* Hf2Ti2BiSb (I4mm): GGA-PBEsol volume of the unit cell (Z = 2) 242.5 Å³
* Ga3PAs2 (Imm2, no. 44): GFN1-xTB (tight binding) volume of the unit cell (Z = 2) 281.7 Å³, volume per atom 23.47 Å³
* AgYSSe (R3m): MACE-MPA-0 (machine-learned potential) volume of the unit cell (hexagonal axes) 278.3 Å³, number of atoms in the cell 12, volume per atom 23.19 Å³
* Np2In5Sn (P4/mmm): r²SCAN volume of the unit cell (8 atoms) 201.5 Å³, volume per atom 25.19 Å³
* Zr3NbW2N6 (Cm, no. 8): MACE-MPA-0 (machine-learned potential) volume of the unit cell (24 atoms) 277.6 Å³
* Cu2O (Pn-3m): r²SCAN volume of the unit cell (6 atoms) 77.14 Å³, volume per atom 12.86 Å³
* VWPt2 (Cmmm, no. 65): GGA-PBEsol volume of the unit cell 115.7 Å³, number of atoms in the cell 8
* MoGa (Pnma, no. 62): r2SCAN-L volume of the unit cell (Z = 4) 122.8 Å³, volume per atom 15.35 Å³
* Heusler Ni2MnSn: SevenNet-l3i5 (machine-learned potential) volume of the unit cell 221.3 Å³, number of atoms in the cell 16
* HfZrTiTe6 (P312, no. 149): rVV10 volume of the unit cell 272.6 Å³, number of atoms in the cell 9
* ScGe2SbTe5 (P3m1, no. 156): LDA volume of the unit cell 252.8 Å³, number of atoms in the cell 9, volume per atom 28.09 Å³
* AgSb (Cmcm, no. 63): LDA volume of the unit cell 172.4 Å³, number of formula units Z 4
* BaNiC2 (I-4m2, no. 119): r²SCAN volume of the unit cell (8 atoms) 167.3 Å³
* Mg2LaCu9 (P63/mmc, no. 194): MACE-MPA-0 (machine-learned potential) volume of the unit cell (24 atoms) 367.5 Å³
* HfNbC2 (P4/mmm): PET-OMAD-S (machine-learned potential) volume of the unit cell 46.28 Å³, number of atoms in the cell 4
* BaSrZr2O6 (Imm2): LDA volume of the unit cell 277.0 Å³, number of atoms in the cell 20
* CuYS2 (P-4m2, no. 115): r²SCAN volume of the unit cell 92.61 Å³, number of formula units Z 1, volume per atom 23.15 Å³
* Ag3CuPd2Sn2 (Pm, no. 6): GGA-PBEsol volume of the unit cell (8 atoms) 132.1 Å³
* MgInGaTe4 (I-4, no. 82): HSEsol volume of the unit cell 457.4 Å³, number of formula units Z 2, volume per atom 32.67 Å³
* NbW5Ga2 (P-4m2): r²SCAN volume of the unit cell 124.8 Å³, number of atoms in the cell 8
* SrYCuSe3 (Cmcm): HSE volume of the unit cell 589.7 Å³, number of formula units Z 4
* hexagonal Ni2In (P63/mmc, no. 194): GGA-PBEsol volume of the unit cell 80.79 Å³, number of formula units Z 2
* WNb2Si2 (P4/mbm, no. 127): HISS volume of the unit cell 149.8 Å³, number of formula units Z 2, volume per atom 14.98 Å³
* Pd5ZnSe (P4/mmm): r2SCAN+rVV10 volume of the unit cell (Z = 1) 107.9 Å³